Calculated properties

PBE0 run on MgO (Fm-3m), B on Mg's site next to a vacancy of O (remark: B_Mg–v_O can rearrange into a lower defect) finished: E_bind (positive if bound) for (B_Mg-V_O)[3+] from B_Mg[+] + V_O[2+] = 0.48 eV, E_bind (positive if bound) for (B_Mg-V_O)[2+] from B_Mg[+] + V_O[+] = 0.30 eV, E_bind (positive if bound) for (B_Mg-V_O)[+] from B_Mg[+] + V_O[0] = 0.21 eV, E_bind (positive if bound) for (B_Mg-V_O)[0] from B_Mg[0] + V_O[0] = 0.58 eV, E_bind (positive if bound) for (B_Mg-V_O)[−] from B_Mg[−] + V_O[0] = 1.04 eV
DFT-r2SCAN run on wurtzite GaN (P63mc), As on N's site next to Sc on Ga's site finished: E_bind (positive if bound) for (As_N-Sc_Ga)[+] from As_N[+] + Sc_Ga[0] = -0.08 eV, E_bind (positive if bound) for (As_N-Sc_Ga)[0] from As_N[0] + Sc_Ga[0] = -0.14 eV
PBE0 run on monoclinic zirconia (No. 14), F_O-Ga_Zr (remark: the host may rearrange around F_O–Ga_Zr(+2); the host may rearrange around Ga_Zr(+1)) finished: E_bind (positive if bound) for (F_O-Ga_Zr)[2+] from F_O[+] + Ga_Zr[+] = 0.06 eV
DFT-HSE06 run on wurtzite AlN (P63mc), Hf on Al's site next to Si on Al's site (remark: the host may rearrange around Hf_Al–Si_Al(-2)) finished: E_bind (positive if bound) for (Hf_Al-Si_Al)[2−] from Hf_Al[−] + Si_Al[−] = 1.66 eV
DFT-HSE06 run on bixbyite In2O3 (Ia-3), F on O's site next to Ga on In's site finished: E_bind (positive if bound) for (F_O-Ga_In)[+] from F_O[+] + Ga_In[0] = 0.17 eV
DFT-HSE06 run on zinc-blende ZnS, Cl_S-Hᵢ finished: E_bind (positive if bound) for E_F = E_v + E_g/2 = -0.08 eV, E_bind (positive if bound) for n-type limit, E_F = E_c = 0.96 eV, E_bind (positive if bound) for neutral defects = 2.65 eV
DFT-HSE06 run on baddeleyite-type hafnium oxide, Ba_Hf-Nb_Hf (remark: the host may rearrange around Ba_Hf(0)) finished: E_bind (positive if bound) for neutral defects = 2.70 eV
DFT-HSE06 run on zinc-blende SiGe, B_Si-Fᵢ, alloy in an ordered configuration (remark: B_Si–F_i(0) can rearrange into a lower defect; B_Si–F_i can rearrange into a lower defect; B_Si(-1) can rearrange into a lower defect; F_i can rearrange into a lower defect) finished: E_bind (positive if bound) for E_F = E_v + E_g/2 = 0.16 eV, E_bind (positive if bound) for neutral defects = 1.26 eV
DFT-r2SCAN run on α-quartz SiO2 (P3221), Mg on Si's site next to interstitial Cu (remark: the host may rearrange around Mg_Si–Cu_i(-3); Mg_Si–Cu_i(-3) may not be converged; Mg_Si–Cu_i can rearrange into a lower defect; the host may rearrange around Cu_i(-1)) finished: E_bind (positive if bound) for (Mg_Si-Cuᵢ)[3−] from Mg_Si[2−] + Cuᵢ[−] = -0.41 eV
DFT-r2SCAN run on 4H-SiC (P63mc), S on C's site next to S on C's site finished: E_bind (positive if bound) for (S_C-S_C)[3+] from S_C[+] + S_C[2+] = -0.90 eV, E_bind (positive if bound) for (S_C-S_C)[2+] from S_C[+] + S_C[+] = -0.31 eV, E_bind (positive if bound) for (S_C-S_C)[+] from S_C[0] + S_C[+] = 0.01 eV, E_bind (positive if bound) for (S_C-S_C)[0] from S_C[0] + S_C[0] = 0.06 eV
DFT-HSE06 run on zircon-type hafnium silicate, P_Si-Y_Hf (remark: some electrons of P_Si–Y_Hf(-4) may be the host's own; P_Si–Y_Hf(-4) may not be converged; some electrons of P_Si(-5) may be the host's own; P_Si(-5) may not be converged) finished: E_bind (positive if bound) for n-type limit, E_F = E_c = -1.35 eV
DFT-r2SCAN run on HZO (HfZrO₄) (No. 7), Al_Zr-Sc_Hf, alloy in an ordered configuration (remark: the host may rearrange around Al_Zr–Sc_Hf(0); Al_Zr–Sc_Hf can rearrange into a lower defect) finished: E_bind (positive if bound) for (Al_Zr-Sc_Hf)[0] from Al_Zr[0] + Sc_Hf[0] = 0.74 eV
PBE0 run on cubic boron nitride, Mg_B-V_B (remark: Mg_B–v_B(0) can rearrange into a lower defect; Mg_B–v_B can rearrange into a lower defect) finished: E_bind (positive if bound) for (Mg_B-V_B)[0] from Mg_B[0] + V_B[0] = 1.31 eV
PBE0 run on rutile SnO2 (P42/mnm), Nb on Sn's site next to a vacancy of O finished: E_bind (positive if bound) for (Nb_Sn-V_O)[3+] from Nb_Sn[+] + V_O[2+] = -0.57 eV, E_bind (positive if bound) for (Nb_Sn-V_O)[+] from Nb_Sn[+] + V_O[0] = -0.22 eV
DFT-HSE06 run on diamond cubic Si (Fd-3m), C on Si's site next to interstitial Cl finished: E_bind (positive if bound) for p-type limit, E_F = E_v = 0.40 eV, E_bind (positive if bound) for E_F = E_v + E_g/2 = 0.40 eV, E_bind (positive if bound) for n-type limit, E_F = E_c = 0.56 eV
DFT-HSE06 run on beta-gallium oxide, Ca_Ga-Zn_Ga (remark: the host may rearrange around Ca_Ga–Zn_Ga(+1)) finished: E_bind (positive if bound) for (Ca_Ga-Zn_Ga)[+] from Ca_Ga[0] + Zn_Ga[+] = 0.24 eV
DFT-r2SCAN run on alpha-Al2O3 (R-3c), Mg on Al's site next to interstitial Cu (remark: Mg_Al–Cu_i can rearrange into a lower defect) finished: E_bind (positive if bound) for (Mg_Al-Cuᵢ)[+] from Mg_Al[−] + Cuᵢ[2+] = 1.18 eV, E_bind (positive if bound) for (Mg_Al-Cuᵢ)[0] from Mg_Al[−] + Cuᵢ[+] = 0.67 eV
DFT-HSE06 run on Cu2O (Pn-3m), Na on Cu's site next to Zn on Cu's site finished: E_bind (positive if bound) for p-type limit, E_F = E_v = 0.15 eV, E_bind (positive if bound) for E_F = E_v + E_g/2 = 0.15 eV, E_bind (positive if bound) for n-type limit, E_F = E_c = 0.36 eV, E_bind (positive if bound) for neutral defects = 0.15 eV
DFT-r2SCAN run on ZrSiO4 (I41/amd), Al on Si's site next to N on O's site finished: E_bind (positive if bound) for (Al_Si-N_O)[−] from Al_Si[−] + N_O[0] = -0.26 eV, E_bind (positive if bound) for (Al_Si-N_O)[2−] from Al_Si[−] + N_O[−] = -0.88 eV
DFT-HSE06 run on α-quartz germanium dioxide (No. 152), N_O-Y_Ge (remark: N_O–Y_Ge(+3) can rearrange into a lower defect; N_O–Y_Ge(+3) may not be converged; N_O–Y_Ge can rearrange into a lower defect; a lower state of N_O–Y_Ge(+3) may be missing; the host may rearrange around N_O(+2); Y_Ge can rearrange into a lower defect; the host may rearrange around Y_Ge(+2); a lower state of Y_Ge(+2) may be missing) finished: E_bind (positive if bound) for Fermi level at the host's own trapped hole's level = 1.97 eV
DFT-HSE06 run on 2H-molybdenum disulfide, P_S-Hᵢ finished: E_bind (positive if bound) for neutral defects = 2.68 eV
DFT-HSE06 run on α-SnO (P4/nmm), Ga on Sn's site next to N on O's site finished: E_bind (positive if bound) for (Ga_Sn-N_O)[0] from Ga_Sn[+] + N_O[−] = 0.49 eV, E_bind (positive if bound) for (Ga_Sn-N_O)[2−] from Ga_Sn[−] + N_O[−] = -0.30 eV
DFT-r2SCAN run on calcium fluoride (CaF₂) (No. 225), La_Ca-La_Ca finished: E_bind (positive if bound) for (La_Ca-La_Ca)[2+] from La_Ca[+] + La_Ca[+] = -0.54 eV, E_bind (positive if bound) for (La_Ca-La_Ca)[+] from La_Ca[0] + La_Ca[+] = 0.45 eV, E_bind (positive if bound) for (La_Ca-La_Ca)[0] from La_Ca[0] + La_Ca[0] = 1.04 eV